| Compound | Symmetry | Theory | Result |
|---|---|---|---|
| orthorhombic SnOF2 | Pnma | r²SCAN+rVV10 | unit cell volume 212.3 Å³; number of formula units Z 4 |
| tetragonal LiBaN (lithium barium nitride) | P4_2/mmc | r²SCAN | cell volume (Z = 2) 123.5 Å³ |
| tetragonal AgCu7 intermetallic | P4/mmm | r²SCAN | volume of the unit cell (Z = 1) 97.66 Å³ |
| monoclinic AuSb3O6 | P2/m | r²SCAN | unit-cell volume 152.1 Å³; number of formula units Z 1 |
| trigonal AlB2As3 | P-3m1 | PBE+D3(BJ) | conventional cell volume (12 atoms) 194.1 Å³; volume per atom 16.17 Å³ |
| tetragonal LiIn2PS2 | I-4m2 | vdW-DF-cx | cell volume V (Z = 2) 289.3 Å³ |
| tetragonal Pb2MnCuO4 (lead manganese copper oxide) | P4/mmm | PET-OMat-S (machine-learned potential) | unit cell volume 122.3 Å³; number of formula units Z 1 |
| tetragonal Sc4AuAg3 intermetallic | P4/mmm | DFT-LDA | unit cell volume 148.3 Å³; number of formula units Z 1; volume per atom 18.54 Å³ |